DFT results

Calculations on ZnLuAlSe4 [I-4] (at 4 GPa) with HSEsol yield a calculated minimum direct band gap of 2.708 eV and a median energy of optical excitations of 5.497 eV.
With r²SCAN with HSE06 band edges, we obtain for a K_Ba center in BaHf(PO4)2 [C2/m] (remark: further charges may be stable) a (0/-) CTL above the VBM of 1.67 eV and a (0/-) CTL below the CBM of 5.15 eV.
With DFT (r2SCAN), we obtain for V2WO8 [Cm] a compression modulus of 95 GPa.
Calculations on RbBa2PtO4 [I4/mmm] with DFT (r2SCAN) yield a volume of 18.3 Å³ per atom.
Calculations on a N_Se center in Mg2CdSe3 [Cc] (site 4a at 0.37 0.26 0.63) with r²SCAN+rVV10 with HSE06 band edges yield a (2+/+) CTL above the VBM of 0.04 eV, a (2+/+) CTL below the CBM of 2.84 eV, a (0/-) CTL above the VBM of 0.75 eV and a (0/-) CTL below the CBM of 2.14 eV.
With r²SCAN+D3(BJ), we obtain for MgCdZn2O4 [P3m1] a volume of 12.7 Å³ per atom.
Calculations on electrons in NiRhAs [P4/nmm] with HSE06+SOC yield a Seebeck coefficient at room temperature and a carrier concentration of 1e+18 cm⁻³ of -5 uV/K, a Seebeck coefficient at room temperature and a carrier concentration of 1e+19 cm⁻³ of -5 uV/K, a Seebeck coefficient at room temperature and a carrier concentration of 1e+20 cm⁻³ of -5 uV/K and a Seebeck coefficient at room temperature and a carrier concentration of 1e+21 cm⁻³ of -4 uV/K.
Calculations on γ′-Cu3Al(100) on rhombohedral CuAlO2(01-12) with r²SCAN+rVV10 with HSE06 band edges (remark: this method failed a lab check: a barrier's change between two metals on one substrate) yield an n-type SBH of 1.86 eV and a p-type SBH of 1.64 eV.
Calculations on holes in LiYSe2 [R-3m] with r²SCAN+SOC yield a Seebeck coefficient at room temperature and a carrier concentration of 1e+18 cm⁻³ of 516 uV/K, a Seebeck coefficient at room temperature and a carrier concentration of 1e+19 cm⁻³ of 320 uV/K, a Seebeck coefficient at room temperature and a carrier concentration of 1e+20 cm⁻³ of 144 uV/K and a Seebeck coefficient at room temperature and a carrier concentration of 1e+21 cm⁻³ of 43 uV/K.
With r²SCAN+U, we obtain for NiGaCrO4 [P4_122] a modulus of elasticity in shear of 90 GPa and an elastic modulus of 236 GPa.
Calculations on FeCo3 [I4/mmm] with DFT (r2SCAN) yield a stiffness coefficient c11 of 234 GPa, a stiffness coefficient c12 of 191 GPa, a stiffness coefficient c13 of 187 GPa, a stiffness coefficient c33 of 228 GPa, a stiffness coefficient c44 of 133 GPa and a stiffness coefficient c66 of 136 GPa.
Calculations on CrPt5As [P4/mmm] with PBEsol+DMFT yield a calculated band gap E_g of 0.00 eV.
With DFT (r2SCAN), we obtain for Y3AuC2 [P6_3/mmc] a D(E_F) with spin-orbit interaction of 0.09 per eV per atom.
Calculations on the (100) surface of LaGe [Cmcm] (9.1 Å film) with DFT (PBEsol) yield a work function φ of 3.32 eV.
Calculations on magnesium fluorozirconate [P4/mmm] with hybrid DFT (HSE06) yield an E_f of -3.59 eV per atom.
With DFT (r2SCAN), we obtain for MnPd6Ga5 [Cmmm] a magnetic polarization J of 0.29 T and a spin polarization at the Fermi level of -2 %.